Calculated properties

Calculations on dilute Ge-site B in Ge2 Hf3 (P4/mbm) with r2SCAN yield a heat of solution at saturation of 1.43 eV and a change of volume of -9.3 Å³ per solute atom.

With r2SCAN, we obtain for an isolated Cu solute atom in B6 Co21 U2 (Fm3̄m) (remark: it replaces Co) a heat of solution at saturation of 0.06 eV and a change of volume of 0.5 Å³ per solute atom.

With r2SCAN, we obtain for an isolated Al solute atom in Nb1 S1 (P6̄m2) (remark: it replaces S) a heat of solution at saturation of 0.53 eV and a change of volume of 4.0 Å³ per solute atom.